1. VNa2CS (space group P-6m2): r²SCAN (remark: another spin order may be lower) magnetic moment per formula unit 1.53 μB
2. Mo2LiS4 (space group I4122): r²SCAN (remark: the magnetic order is undecided) net moment 0.00 μB/formula unit
3. D022 VPt3 (space group I4/mmm): PBEsol magnetic moment 0.46 μB per formula unit
4. MnSrSi (space group P4/nmm): PBEsol (remark: other calculations of this phase find no net moment) magnetic moment 2.02 μB per formula unit
5. RuSrO4 (space group P2/c): r²SCAN total spin moment per formula unit 0.00 μB
6. La3PbSb4Se4S8 (space group Pm): r²SCAN+rVV10 total magnetic moment per formula unit 0.00 μB
7. RuHg10PbSe4S8 (space group P1): r²SCAN+rVV10 total magnetic moment 0.00 μB/formula unit
8. Pt2MgCaO6 (space group C2/m): r²SCAN magnetic moment 0.00 μB per formula unit
9. CuNi2Ir (space group Pmmm): PBEsol magnetic moment 0.00 μB/formula unit
10. Co6Ga5 (space group C2/m): r²SCAN net magnetic moment 8.13 μB/formula unit
11. Al4CoPtRh2 (space group R-3m): LDA total magnetic moment per formula unit 0.32 μB
12. MgNi7Si4O16 (space group R-3m): r²SCAN+U (remark: the magnetic order is undecided) net moment 2.00 μB per formula unit
13. HfO2 (space group P4/nmm): optB86b-vdW magnetic moment 0.00 μB/formula unit
14. NiRb2Cl5 (space group I4mm): PBEsol magnetic moment 1.00 μB/formula unit
15. Ra3CuBeO5 (space group P21/m): r²SCAN (remark: the magnetic order is undecided) total spin moment 1.0 μB per formula unit
16. LiMnO2 (space group P-1): r²SCAN total spin moment per formula unit 0.00 μB
17. monteponite (CdO): HSE06 magnetic moment per formula unit 0.00 μB
18. TiCrLi2Se4 (space group P2/m): r²SCAN net moment 4.0 μB/formula unit
19. B96CO15 (space group R3m): r²SCAN magnetic moment 0.00 μB/formula unit
20. NiPd2Fe (space group P2/m): r²SCAN+SOC (remark: another spin order may be lower) magnetic moment 4.56 μB per formula unit
21. CuAlSeS (space group Pmm2): r²SCAN+rVV10 magnetic moment 0.00 μB per formula unit
22. TlCrF4 (space group C2/c): r²SCAN+U total spin moment per formula unit 0.00 μB
23. Ir5BaB3 (space group P1): r²SCAN net moment 0.00 μB/formula unit
24. Ru2CaBaO6 (space group I-42m): PBEsol (remark: another spin order may be lower) magnetic moment 3.24 μB per formula unit
25. PaLiNaCl6 (space group P-31c): r²SCAN+rVV10 total spin moment 1.00 μB per formula unit
26. CdCuKTe2 (space group I-4m2): r²SCAN+rVV10 magnetic moment 0.00 μB per formula unit
27. PtV3N (space group Pm-3m): r²SCAN net magnetic moment 0.00 μB per formula unit
28. Al3YSe6 (space group P-31c): r²SCAN total magnetic moment 0.00 μB per formula unit
29. Li2SiO3 (space group C2221): PBEsol magnetic moment per formula unit 0.00 μB
30. Lu3NS3 (space group R3c): r²SCAN magnetic moment per formula unit 0.00 μB
31. ZnVZr (space group I4/mmm): r²SCAN+rVV10 total spin moment per formula unit 0.00 μB
32. Ni12LaB6 (space group Cmc21): rev-vdW-DF2 magnetic moment per formula unit 0.00 μB